formula & space group & system & theory & remark & result \\
\hline
NaCdVO$_4$ & Cmcm & hole transport & HSE06 + SOC & - & thermoelectric power at 900 K and a carrier density of 1e+18 cm⁻³ 784 uV/K; thermoelectric power at 900 K and a carrier density of 1e+19 cm⁻³ 586 uV/K; thermoelectric power at 900 K and a carrier density of 1e+20 cm⁻³ 390 uV/K; thermoelectric power at 900 K and a carrier density of 1e+21 cm⁻³ 211 uV/K \\
RbErO2 & R-3m & holes & r²SCAN + SOC & - & thermoelectric power at 900 K and a carrier density of 1e+18 cm⁻³ 888 uV/K; thermoelectric power at 900 K and a carrier density of 1e+19 cm⁻³ 690 uV/K; thermoelectric power at 900 K and a carrier density of 1e+20 cm⁻³ 492 uV/K; thermoelectric power at 900 K and a carrier density of 1e+21 cm⁻³ 296 uV/K \\
tantalum pentoxide & Pmmn & n-type carriers & HSE06 + SOC & - & thermoelectric power at 900 K and a carrier density of 1e+18 cm⁻³ -679 uV/K; thermoelectric power at 900 K and a carrier density of 1e+19 cm⁻³ -481 uV/K; thermoelectric power at 900 K and a carrier density of 1e+20 cm⁻³ -288 uV/K; thermoelectric power at 900 K and a carrier density of 1e+21 cm⁻³ -124 uV/K \\
NaTmS$_2$ & R$\bar{3}$m & hole transport & r²SCAN + SOC & - & thermoelectric power at 900 K and a carrier density of 1e+18 cm⁻³ 743 uV/K; thermoelectric power at 900 K and a carrier density of 1e+19 cm⁻³ 545 uV/K; thermoelectric power at 900 K and a carrier density of 1e+20 cm⁻³ 351 uV/K; thermoelectric power at 900 K and a carrier density of 1e+21 cm⁻³ 177 uV/K \\
Nb$_2$Ru$_3$Ge$_2$ & R3m & n-type carriers & r²SCAN + SOC & The undoped crystal's own electrons and holes change the coefficient by 10 μV/K or more up to 10¹⁸ per cm³ at 300 K, up to 10¹⁹ at 600 K and up to 10²⁰ at 900 K, and the second set's often at heavier doping and lower temperature too. Those values hang on the gap, and on giving electrons and holes the same relaxation time. HSE06 gives these bands a gap of 0.69 eV & thermoelectric power at 900 K and a carrier density of 1e+18 cm⁻³ -78 uV/K; thermoelectric power at 900 K and a carrier density of 1e+19 cm⁻³ -112 uV/K; thermoelectric power at 900 K and a carrier density of 1e+20 cm⁻³ -184 uV/K; thermoelectric power at 900 K and a carrier density of 1e+21 cm⁻³ -67 uV/K \\
AgSbTeO$_6$ & P$\bar{3}$1c & hole transport & r²SCAN + SOC & The undoped crystal's own electrons and holes change the coefficient by 10 μV/K or more up to 10¹⁸ per cm³ at 600 K and up to 10²⁰ at 900 K, and the second set's often at heavier doping and lower temperature too. Those values, of which some even have their sign reversed, hang on the gap, and on giving electrons and holes the same relaxation time. r2SCAN usually makes a gap too narrow. HSE06 gives these bands a gap of 1.85 eV & thermoelectric power at 900 K and a carrier density of 1e+18 cm⁻³ -246 uV/K; thermoelectric power at 900 K and a carrier density of 1e+20 cm⁻³ 418 uV/K; thermoelectric power at 900 K and a carrier density of 1e+21 cm⁻³ 236 uV/K \\